Calculated properties

Cl3Cu3GdH6O6 (space group P-3m1, no. 164) was studied in r2SCAN+U, where its total magnetic moment equals 0.00 μB per formula unit. Within DFT-PBEsol, AlCoSiTc (space group F-43m, no. 216) is found to have a magnetic moment of 0.00 μB/formula unit. Within DFT-r2SCAN, AgLi2Sn (space group F-43m, no. 216) is found to have a magnetic moment per formula unit of 0.00 μB. Within DFT-PBEsol, BaBiFeO6Sr (space group F-43m, no. 216) (remark: not the ground state) is found to have a magnetic moment of 2.94 μB per formula unit. Within DFT-PBEsol, Fe4Ni5Pt (space group P2/m, no. 10) (remark: another spin order may be lower) is found to have a net magnetisation of 14.20 μB per formula unit. Cu3Au-type MnNi3 was studied in DFT-r2SCAN, where its magnetic moment equals 5.6 μB/formula unit. As3Li7Pt2 (space group P-3m1, no. 164) was studied in DFT-r2SCAN, where its total magnetic moment equals 0.00 μB/formula unit. Within DFT-HSE06, Hf5Mn4Cu (space group P4/mmm) (remark: other calculations of this phase find no net moment) is found to have a net magnetic moment of 4.78 μB per formula unit. Mo3ReS6Se2 (space group P3m1) was studied in DFT-r2SCAN (remark: another spin order may be lower), where its magnetic moment equals 0.87 μB/formula unit. FeCoNi2 (space group C2/m) was studied in LAK (remark: another spin order may be lower), where its magnetic moment per formula unit equals 6.02 μB. Within r2SCAN+rVV10, AlPSi4 (space group P3m1, no. 156) is found to have a net magnetic moment of 0.00 μB/formula unit. Within DFT-r2SCAN, GaMgY (space group P-62m, no. 189) is found to have a magnetic moment of 0.00 μB per formula unit. Within DFT-r2SCAN, CaO5Sr4 (space group P3m1, no. 156) is found to have a magnetic moment of 0.00 μB/formula unit. Within r2SCAN+rVV10, C5H9GdN2O8 (space group C2221) is found to have a net moment of 0.00 μB/formula unit. orthorhombic IrV was studied in vdW-DF3-opt2, where its net magnetic moment equals 0.00 μB/formula unit. ZnSiTeO6 (space group P312) was studied in DFT-r2SCAN, where its total spin moment equals 0.00 μB/formula unit. Ga2Ni3Si4 (space group Immm, no. 71) was studied in DFT-r2SCAN, where its magnetic moment equals 0.00 μB per formula unit. BaCaPt (space group Pnma, no. 62) was studied in DFT-PBEsol, where its total spin moment equals 0.00 μB/formula unit. F6Mg2NaTl (space group R3, no. 146) was studied in DFT-r2SCAN, where its total spin moment equals 0.00 μB/formula unit. YBaCuFeO5 (space group P4mm) was studied in DFT-r2SCAN (remark: not the ground state), where its magnetic moment equals 4.89 μB per formula unit. Al2Co2HfIr2Mn (space group P-4m2, no. 115) was studied in DFT-r2SCAN, where its magnetic moment per formula unit equals 5.01 μB. δ-AlHO2 (space group Pmn21, no. 31) was studied in DFT-r2SCAN, where its magnetic moment per formula unit equals 0.00 μB. Within DFT-r2SCAN, MgSe3Th (space group Cmcm, no. 63) is found to have a total magnetic moment of 0.00 μB per formula unit. Within DFT-HSE06, Ca2Ga2O5 (space group Pbcm, no. 57) is found to have a magnetic moment of 0.00 μB/formula unit. Within r2SCAN+D4, P4S14 (space group P1, no. 1) is found to have a total spin moment of 0.00 μB per formula unit. NiSi2Tc (space group P4/nmm, no. 129) was studied in DFT-r2SCAN, where its magnetic moment per formula unit equals 0.00 μB. Ir2Rh3Sc (space group P-3m1, no. 164) was studied in DFT-r2SCAN, where its total spin moment per formula unit equals 0.00 μB. Within DFT-PBEsol, BFe3 (space group I-42m, no. 121) is found to have a net magnetisation of 5.21 μB per formula unit. Within DFT-r2SCAN, NaLiZn2F8 (space group C2/m) is found to have a net magnetic moment of 0.00 μB per formula unit. Within DFT-HSE06, gamma-Ca2O4Si (space group Pnma, no. 62) is found to have a magnetic moment per formula unit of 0.00 μB. Within DFT-r2SCAN, KNaO (space group Cm, no. 8) is found to have a total magnetic moment per formula unit of 0.00 μB. Within r2SCAN+U, F6FeMg (space group C2, no. 5) (remark: the magnetic order is undecided) is found to have a magnetic moment of 4.0 μB per formula unit.